When amorphous As29Si22Ge19Se30 is calculated with r²SCAN+rVV10 (remark: a learned potential made the glass), the harmonic specific heat at 500 K is 0.369 J/g·K and the harmonic specific heat at 600 K is 0.372 J/g·K.

When a-SnO2–In2O3–Ga2O3 (73.4 mol% SnO2, 15.2 mol% In2O3, 11.4 mol% Ga2O3) is calculated with r²SCAN+rVV10 (remark: a learned potential made the glass), the harmonic specific heat at 500 K is 0.452 J/g·K and the harmonic specific heat at 600 K is 0.467 J/g·K.

We ran r²SCAN+rVV10 on a-TiO2–Ta2O5–SiO2–BaO (52.5 mol% TiO2, 25 mol% Ta2O5, 13.7 mol% SiO2, 8.8 mol% BaO) (remark: a learned potential made the glass) and found that its harmonic specific heat at 500 K is 0.489 J/g·K and its harmonic specific heat at 600 K is 0.509 J/g·K.

When a-HfO2–ZrO2–MgO (64 mol% HfO2, 24 mol% ZrO2, 12 mol% MgO) is calculated with r²SCAN+rVV10 (remark: a learned potential made the glass), the harmonic specific heat at 500 K is 0.379 J/g·K and the harmonic specific heat at 600 K is 0.392 J/g·K.